Simulation summary

Calculations on SrPb2O2Cl2 in C2/m with r2SCAN+rVV10 yield a unit cell volume (Z = 2) of 333.6 Å³ and a volume per atom of 23.83 Å³.
Calculations on Cs2KCdF6 in Fm-3m with DFT-r2SCAN yield a unit cell volume of 802.0 Å³ and a number of atoms in the cell of 40.